Calculated properties

Ru$_{2}$O$_{3}$F$_{3}$ (R-3, No. 148) by DFT (r2SCAN) => elastic modulus c$_{11}$ 153 GPa, elastic modulus c$_{12}$ 27.5 GPa, elastic modulus c$_{13}$ 58.9 GPa, elastic modulus c$_{33}$ 113 GPa, elastic modulus c$_{44}$ 89.3 GPa, elastic modulus c$_{14}$ 44.3 GPa
Ta$_{2}$MoIr (Fm-3m, No. 225) by DFT (r2SCAN) => elastic modulus c$_{11}$ 438 GPa, elastic modulus c$_{12}$ 187 GPa, elastic modulus c$_{44}$ 120 GPa
Fe2O3 (Ia-3) by r2SCAN+U => elastic modulus c$_{11}$ 313 GPa, elastic modulus c$_{12}$ 146 GPa, elastic modulus c$_{44}$ 83.2 GPa
CaPtGa2 (Cmcm) by DFT (r2SCAN) => elastic modulus c$_{44}$ 34.5 GPa, elastic modulus c$_{55}$ 64.7 GPa, elastic modulus c$_{66}$ 27.9 GPa
TmMn$_{12}$ (I-4m2, No. 119) by DFT (r2SCAN) => elastic modulus c$_{11}$ 177 GPa, elastic modulus c$_{12}$ -1.1 GPa, elastic modulus c$_{13}$ 30.6 GPa, elastic modulus c$_{33}$ 136 GPa, elastic modulus c$_{44}$ 67.3 GPa, elastic modulus c$_{66}$ 43.1 GPa
Sc$_{2}$GaSi (P2$_{1}$/m, No. 11) by DFT (r2SCAN) => elastic modulus c$_{11}$ 201 GPa, elastic modulus c$_{12}$ 38.8 GPa, elastic modulus c$_{13}$ 52.5 GPa, elastic modulus c$_{22}$ 191 GPa, elastic modulus c$_{23}$ 59.1 GPa, elastic modulus c$_{33}$ 160 GPa
C$_{9}$H$_{10}$N$_{4}$S$_{2}$ (P-1, No. 2) by r2SCAN+rVV10 => elastic modulus c$_{45}$ 1.3 GPa, elastic modulus c$_{46}$ -3.1 GPa, elastic modulus c$_{56}$ 0.2 GPa
InGa$_{3}$Sn (P-1, No. 2) by DFT (r2SCAN) => elastic modulus c$_{11}$ 61.9 GPa, elastic modulus c$_{12}$ 40.9 GPa, elastic modulus c$_{13}$ 51.7 GPa, elastic modulus c$_{22}$ 74.0 GPa, elastic modulus c$_{23}$ 33.8 GPa, elastic modulus c$_{33}$ 48.3 GPa
Pt2Al (Pmma) by DFT (r2SCAN) => elastic modulus c$_{44}$ 115 GPa, elastic modulus c$_{55}$ 65.1 GPa, elastic modulus c$_{66}$ 115 GPa
InSnMoO$_{6}$ (P4$_{2}$nm, No. 102) by r2SCAN+U => elastic modulus c$_{11}$ 266 GPa, elastic modulus c$_{12}$ 181 GPa, elastic modulus c$_{13}$ 159 GPa, elastic modulus c$_{33}$ 402 GPa, elastic modulus c$_{44}$ 95.2 GPa, elastic modulus c$_{66}$ 188 GPa
HoCoGa (Pnma, No. 62) by DFT (r2SCAN) => elastic modulus c$_{44}$ 47.5 GPa, elastic modulus c$_{55}$ 52.1 GPa, elastic modulus c$_{66}$ 52.0 GPa
SrAcTcN$_{4}$ (P2$_{1}$/m, No. 11) by DFT (r2SCAN) => elastic modulus c$_{44}$ 18.7 GPa, elastic modulus c$_{55}$ 27.2 GPa, elastic modulus c$_{66}$ 12.4 GPa, elastic modulus c$_{15}$ -23.5 GPa, elastic modulus c$_{25}$ -6.7 GPa, elastic modulus c$_{35}$ -30.4 GPa
BiCr2SbO8 (Cmmm) by r2SCAN+U => elastic modulus c$_{11}$ 469 GPa, elastic modulus c$_{12}$ 16.1 GPa, elastic modulus c$_{13}$ 134 GPa, elastic modulus c$_{22}$ 392 GPa, elastic modulus c$_{23}$ 145 GPa, elastic modulus c$_{33}$ 428 GPa
Rb2YBiS4 (P2/m) by r2SCAN+rVV10 => elastic modulus c$_{11}$ 90.1 GPa, elastic modulus c$_{12}$ 24.8 GPa, elastic modulus c$_{13}$ 29.2 GPa, elastic modulus c$_{22}$ 87.8 GPa, elastic modulus c$_{23}$ 28.4 GPa, elastic modulus c$_{33}$ 77.3 GPa
Ti4GaSb (P4/mcc) by DFT (r2SCAN) => elastic modulus c$_{11}$ 185 GPa, elastic modulus c$_{12}$ 86.0 GPa, elastic modulus c$_{13}$ 62.0 GPa, elastic modulus c$_{33}$ 203 GPa, elastic modulus c$_{44}$ 88.4 GPa, elastic modulus c$_{66}$ 53.9 GPa
C$_{14}$H$_{18}$N$_{4}$O$_{2}$S$_{2}$Si (C2, No. 5) by r2SCAN+rVV10 => elastic modulus c$_{46}$ -0.6 GPa
Ta$_{2}$VTe$_{6}$ (C2/m, No. 12) by r2SCAN+rVV10 => elastic modulus c$_{46}$ 13.0 GPa
YMgRh$_{4}$ (F-43m, No. 216) by DFT (r2SCAN) => elastic modulus c$_{11}$ 231 GPa, elastic modulus c$_{12}$ 135 GPa, elastic modulus c$_{44}$ 81.6 GPa
TiSn (Pnma) by DFT (r2SCAN) => elastic modulus c$_{44}$ 30.4 GPa, elastic modulus c$_{55}$ 37.1 GPa, elastic modulus c$_{66}$ 87.0 GPa
Sm$_{3}$AuO$_{6}$ (P-1, No. 2) by DFT (r2SCAN) => elastic modulus c$_{11}$ 228 GPa, elastic modulus c$_{12}$ 108 GPa, elastic modulus c$_{13}$ 120 GPa, elastic modulus c$_{22}$ 312 GPa, elastic modulus c$_{23}$ 84.1 GPa, elastic modulus c$_{33}$ 172 GPa
La$_{2}$FeGaO$_{6}$ (P2$_{1}$/c, No. 14) by r2SCAN+U => elastic modulus c$_{11}$ 318 GPa, elastic modulus c$_{12}$ 120 GPa, elastic modulus c$_{13}$ 143 GPa, elastic modulus c$_{22}$ 264 GPa, elastic modulus c$_{23}$ 112 GPa, elastic modulus c$_{33}$ 276 GPa
TbMg$_{2}$ Laves phase by DFT (r2SCAN) => elastic modulus c$_{11}$ 79.0 GPa, elastic modulus c$_{12}$ 31.1 GPa, elastic modulus c$_{13}$ 22.9 GPa, elastic modulus c$_{33}$ 86.9 GPa, elastic modulus c$_{44}$ 20.4 GPa
NbPt (P4/mmm, No. 123) by DFT (r2SCAN) => elastic modulus c$_{11}$ 462 GPa, elastic modulus c$_{12}$ 88.5 GPa, elastic modulus c$_{13}$ 181 GPa, elastic modulus c$_{33}$ 420 GPa, elastic modulus c$_{44}$ 160 GPa, elastic modulus c$_{66}$ 56.8 GPa
V3MoRu (C2/m) by DFT (r2SCAN) => elastic modulus c$_{46}$ -31.7 GPa